DFT results

We ran PBEsol on fluorite-type AuIn2 and found that its λe-ph is 0.386 and its electronic MFP λe (T = 300 K) is 15.51 nm.